DFT results

## In3GaNAs3 [R3m]
r2SCAN meta-GGA results
volume of the conventional unit cell (hexagonal axes, 24 atoms): 579.4 Å³

## BaPtGaSn2 [Imm2]
r2SCAN meta-GGA results
volume of the conventional unit cell (Z = 2): 255.1 Å³

## Ag2Au2SnSb [P4mm]
DFT (PBEsol) results
volume of the conventional unit cell: 119.5 Å³
number of formula units Z: 1

## rock-salt sodium bromide [Fm-3m]
rSCAN results
volume of the conventional unit cell: 210.1 Å³
number of formula units Z: 4
volume per atom: 26.26 Å³

## InGaAl2P4 [P-4m2]
GFN1-xTB (tight binding) results
volume of the conventional unit cell: 181.8 Å³
number of formula units Z: 1

## WMoN2 [P3m1]
MACE-MPA-0 (machine-learned potential) results
volume of the conventional unit cell: 47.36 Å³
number of formula units Z: 1
volume per atom: 11.84 Å³

## Ni5P2 [Ibam]
r2SCAN meta-GGA results
volume of the conventional unit cell (Z = 4): 296.8 Å³
volume per atom: 10.60 Å³

## ordered Mo0.5W0.5ReS2Te2 [Cm]
HSE06+D3(BJ) results
volume of the conventional unit cell: 475.6 Å³
number of atoms in the cell: 24
volume per atom: 19.82 Å³

## PdTa2S4Se2 [C2/m]
rev-vdW-DF2 results
volume of the conventional unit cell (18 atoms): 364.4 Å³

## ScRh3Zn2 [P-3m1]
r2SCAN meta-GGA results
volume of the conventional unit cell: 171.0 Å³
number of formula units Z: 2

## ordered Zr2In0.5Ga0.5 [I422]
r2SCAN meta-GGA results
volume of the conventional unit cell (12 atoms): 260.5 Å³

## Au3Li7 [C2/m]
HSE06 hybrid DFT results
volume of the conventional unit cell (Z = 2): 309.5 Å³